Computed values

[PBE+D3(BJ)] Nb2W2S5Se3 (space group No. 6): unit cell volume = 228.3 Å³, number of formula units Z = 1, volume per atom = 19.02 Å³
[r2SCAN+D3(BJ)] C6H18N8O6Se2 (space group No. 2): unit cell volume (Z = 1) = 365.9 Å³, volume per atom = 9.148 Å³
[r2SCAN meta-GGA] Li2Ag7Al3 (space group I4/mmm): volume of the conventional unit cell = 382.1 Å³, number of atoms in the cell = 24, volume per atom = 15.92 Å³
[AM05] Rb2MgH4 (space group I4/mmm): unit cell volume (Z = 2) = 247.4 Å³
[r2SCAN+rVV10] CsS2 (space group No. 122): unit cell volume = 1685 Å³, number of formula units Z = 16
[r2SCAN+rVV10] SbPS4 (space group C2221): cell volume = 613.9 Å³, number of formula units Z = 4
[r2SCAN meta-GGA] Ti2MoNi (space group No. 123): unit cell volume (Z = 1) = 58.45 Å³
[r2SCAN+U] Yb3Fe5O12 (space group Ia-3d): unit cell volume = 1859 Å³, number of atoms in the cell = 160
[r2SCAN+U] InNpO4 (space group No. 65): cell volume V (12 atoms) = 165.0 Å³
[r2SCAN meta-GGA] TiTa2B2 (space group No. 127): unit cell volume = 121.5 Å³, number of atoms in the cell = 10
[BEEF-vdW] CdS (space group No. 160): unit-cell volume (hexagonal axes) = 799.4 Å³, number of formula units Z = 15
[DFT (PBEsol)] AlGa3P4 (space group P-43m): unit-cell volume = 161.5 Å³, number of formula units Z = 1
[HSE06 hybrid DFT] ReO3-type ScF3: volume of the unit cell = 65.68 Å³, number of atoms in the cell = 4
[r2SCAN+rVV10] SnGe2O5 (space group No. 14): unit-cell volume = 366.1 Å³, number of atoms in the cell = 32, volume per atom = 11.44 Å³
[DFT (PBEsol)] Ac4N2Te3 (space group No. 12): volume of the conventional unit cell = 551.6 Å³, number of formula units Z = 2
[MEAM (force field)] Mn2Ni (space group No. 139) (remark: not the ground state): volume of the unit cell = 71.93 Å³, number of atoms in the cell = 6
[r2SCAN+U] AgCuVO4 (space group No. 62): unit-cell volume (28 atoms) = 334.0 Å³, volume per atom = 11.93 Å³
[r2SCAN meta-GGA] Y3CuO6 (space group No. 2): volume of the conventional unit cell (10 atoms) = 128.6 Å³, volume per atom = 12.86 Å³
[WC] Ca3Zn2Ga (space group P4/mmm): unit cell volume (6 atoms) = 140.9 Å³, volume per atom = 23.48 Å³
[r2SCAN meta-GGA] Cs4B5C25 (space group No. 38): unit-cell volume (Z = 2) = 1015 Å³
[PET-MAD-S 1.6 (machine-learned potential)] In6P4AsSb (space group P3m1): unit cell volume (Z = 1) = 330.4 Å³
[DFT (PBEsol)] FeZnGe2O6 (space group No. 146): cell volume V (hexagonal axes) = 301.3 Å³, number of atoms in the cell = 30
[DFT-LDA] rock-salt NbC (space group Fm-3m): conventional cell volume (Z = 4) = 86.10 Å³
[vdW-DF-cx] Sr3CdFe2O6 (space group C2/m): cell volume = 333.5 Å³, number of formula units Z = 2
[HSE06 hybrid DFT] MgCd5S2Te4 (space group P3m1): unit cell volume (12 atoms) = 378.4 Å³
[r2SCAN+U] Ni2O3 (space group No. 167): unit cell volume (hexagonal axes, Z = 6) = 273.6 Å³, volume per atom = 9.120 Å³
[r2SCAN meta-GGA] AgAsP3Br (space group No. 4): volume of the conventional unit cell (12 atoms) = 284.2 Å³
[PBE+D3(BJ)] TiReS2Se2 (space group No. 160): conventional cell volume (hexagonal axes) = 334.5 Å³, number of atoms in the cell = 18
[PET-OMAD-S (machine-learned potential)] antifluorite Mg2Ge: unit cell volume (Z = 4) = 257.1 Å³
[TM] TiHf4AlC2 (space group P-6m2): conventional cell volume = 131.1 Å³, number of atoms in the cell = 8
[HSE06 hybrid DFT] Ag2MnPbS4 (space group No. 121) (remark: doubtful: it relaxed to a cell whose proportions differ from the given one's by over 8%): cell volume (16 atoms) = 394.3 Å³
[DFT-LDA] tetragonal GeP: unit-cell volume = 69.85 Å³, number of atoms in the cell = 4, volume per atom = 17.46 Å³